Simulation summary

DFT (r2SCAN) run on Ba2AuGa7 [P4mm, #99] finished: per-atom electron population of the occupied Ga(4p) states = 2.3, normalized first moment of the occupied Ga 4p projected density of states about E_F = -3.09 eV